Calculations on intermetallic UPd2Ga (Pnma, No. 62) with r²SCAN yield a PDOS(E<sub>F</sub>) of uranium 6d orbitals per eV per atom of U of 0.40, a PDOS(E<sub>F</sub>) of uranium 5f orbitals per eV per atom of U of 1.04, a PDOS(E<sub>F</sub>) of palladium 4d orbitals per eV per atom of Pd of 0.14, a PDOS(E<sub>F</sub>) of gallium 4s orbitals per eV per atom of Ga of 0.042 and a PDOS(E<sub>F</sub>) of gallium 4p orbitals per eV per atom of Ga of 0.32. Calculations on 3R-ZrCl2 (R3m) (at 600 K) with r²SCAN+rVV10 yield a heat-carrier mean free path (median) of 30 nm, a thermal-conductivity-weighted median phonon group velocity of 3.2 km/s and a median heat-carrier lifetime of 8.2 ps. With r²SCAN, we obtain for ScMgNi (I4mm) a principal component of the electric field gradient at the scandium site of 1.47 ×10²¹ V/m², a η of the EFG at Sc of 0.00, a magnitude of C<sub>Q</sub>(Sc) of 7.82 MHz, a highest zero-field quadrupole resonance frequency of the Sc nuclei of 1.68 MHz, a principal component of the electric field gradient at the magnesium site of -0.12 ×10²¹ V/m² and a η of the EFG at Mg of 0.00. Calculations on ordered Mg<sub>0.8</sub>Zn<sub>0.2</sub>O (I4/m) (+1.5% (100) biaxial strain) with r²SCAN yield an orientation-averaged phonon thermal conductivity at 300 K of 16.10 W/m-K, a κ<sub>ph</sub>(300 K) perpendicular to the c axis of 16.40 W/m-K, a lattice contribution to the c-axis thermal conductivity at 300 K of 15.51 W/m-K and a κ<sub>l</sub>,avg (300 K, no isotope scattering) of 16.53 W/m-K. With DFT-LDA, we obtain for Hf2Pt6C (Fm-3m) (on the lattice of Hf2Rh6C) a N(E) within ~0.2 eV of E<sub>F</sub> of 0.707 states/eV per atom. Calculations on p-type carriers in ordered CdTe<sub>0.75</sub>Se<sub>0.25</sub> (Pmm2) with r²SCAN + SOC (remark: The undoped crystal's own electrons and holes change the coefficient by 10 μV/K or more up to 10¹⁸ per cm³ at 900 K, and the second set's often at heavier doping and lower temperature too. Those values hang on the gap, and on giving electrons and holes the same relaxation time. r2SCAN usually makes a gap too narrow. HSE06 gives these bands a gap of 1.16 eV) yield a thermoelectric power at 600 K and a carrier density of 1e+18 cm⁻³ of 567 uV/K, a thermoelectric power at 600 K and a carrier density of 1e+19 cm⁻³ of 372 uV/K, a thermoelectric power at 600 K and a carrier density of 1e+20 cm⁻³ of 193 uV/K and a thermoelectric power at 600 K and a carrier density of 1e+21 cm⁻³ of 59 uV/K. Calculations on ZrMn<sub>2</sub>O<sub>6</sub> (P-31m) (pressure: 7.5 GPa) with DFT-LDA (remark: not the ground state) yield a total magnetic moment per atom of 0.67 μB per atom. Calculations on TiTaMo<sub>4</sub> (P4/mmm) with r²SCAN yield a calculated energy band gap of 0.00 eV.